Calculated properties

With r2SCAN, we obtain for KIr2O4 (Pmmn) (remark: the magnetic order is undecided) a total magnetic moment of 0.46 μB per formula unit.